Q: What does PBE give for NaSrSb in P-62m?
A: The total magnetic moment is 0.00 μB/formula unit.

Task: estimate the r2SCAN result for orthorhombic Cu3B5O9 in P2_12_12_1.
Answer: total magnetic moment 0.00 μB per formula unit